CaZrO3–LaAl0.25Sc0.75O3 heterointerface on a (001) BaTiO3 substrate / a dielectric-dependent hybrid + SOC (remark: this method failed a lab check: barrier for electrons) / electron barrier from the first layer into the second: 0.642 eV
Hg0.25Zn0.625Mg0.125Se–Hg0.125Mg0.875S0.625Te0.375 heterointerface on a (001) InP substrate / HSE06 + SOC / electron barrier from the first layer into the second: 0.705 eV / hole barrier from the first layer into the second: -0.037 eV / calculated first layer's gap: 1.504 eV / calculated second layer's gap: 2.172 eV
SrGeO3–BiAlO3 heterointerface on a (001) BiAlO3 substrate / a dielectric-dependent hybrid + SOC (remark: this method failed a lab check: barrier for electrons) / electron barrier from the first layer into the second: 1.316 eV
SrSnO3–CaHf0.75Ti0.25O3 heterointerface on a (001) SrSnO3 substrate / a dielectric-dependent hybrid + SOC (remark: this method failed a lab check: barrier for electrons) / electron barrier from the first layer into the second: 1.025 eV